First-principles data

Calculations on tetragonal ErFe2Ge2 (space group I4/mmm) with r2SCAN yield a Ge 4p orbital occupancy per atom of 3.2 and a centroid of the occupied Ge 4p PDOS (EF = 0) of -3.53 eV.

Calculations on tetragonal Cl4I2K2Zr (space group I4/mmm) with r²SCAN+rVV10 yield a K 3p orbital occupancy per atom of 6.0, an occupied K 3p band centre relative to the VBM of -12.56 eV, a Zr 4d orbital occupancy per atom of 2.5, an I 5p orbital occupancy per atom of 5.4, an occupied I 5p band centre relative to the VBM of -0.90 eV and a Cl 3p orbital occupancy per atom of 5.5.

Calculations on Ba2LaNbO6 (space group R-3) with r2SCAN yield a Nb 4d orbital occupancy per atom of 2.5, an occupied Nb 4d band centre relative to the VBM of -2.97 eV, an O 2p orbital occupancy per atom of 5.0 and an occupied O 2p band centre relative to the VBM of -1.44 eV.

Calculations on monoclinic AgCl3KRb (space group P21/m) with r²SCAN+rVV10 yield a Rb 4p orbital occupancy per atom of 6.0, an occupied Rb 4p band centre relative to the VBM of -8.89 eV, a K 3p orbital occupancy per atom of 6.0, an occupied K 3p band centre relative to the VBM of -11.33 eV, an Ag 4d orbital occupancy per atom of 9.9 and an occupied Ag 4d band centre relative to the VBM of -1.92 eV.

With r2SCAN, we obtain for V4RuRh3 (space group Pmc21) a V 3d orbital occupancy per atom of 3.8, a centroid of the occupied V 3d PDOS (EF = 0) of -2.38 eV, a Ru 4d orbital occupancy per atom of 7.3, a centroid of the occupied Ru 4d PDOS (EF = 0) of -3.05 eV, a Rh 4d orbital occupancy per atom of 8.2 and a centroid of the occupied Rh 4d PDOS (EF = 0) of -3.51 eV.

With r²SCAN+rVV10, we obtain for C6H16Cl4N2Pb (space group P21/c) a Pb 6p orbital occupancy per atom of 1.0, an occupied Pb 6p band centre relative to the VBM of -3.00 eV, a C 2p orbital occupancy per atom of 3.0, an occupied C 2p band centre relative to the VBM of -4.81 eV, a Cl 3p orbital occupancy per atom of 5.6 and an occupied Cl 3p band centre relative to the VBM of -2.02 eV.

Calculations on tetragonal Ba4SrTe5 (space group I4/mmm) with r²SCAN+rVV10 yield a Ba 5p orbital occupancy per atom of 6.0, an occupied Ba 5p band centre relative to the VBM of -12.52 eV, a Te 5s orbital occupancy per atom of 1.9, an occupied Te 5s band centre relative to the VBM of -9.36 eV, a Te 5p orbital occupancy per atom of 5.4 and an occupied Te 5p band centre relative to the VBM of -1.02 eV.

Calculations on shandite-type Pb2Pd3Se2 with r2SCAN yield a Se 4p orbital occupancy per atom of 4.4 and a centroid of the occupied Se 4p PDOS (EF = 0) of -3.50 eV.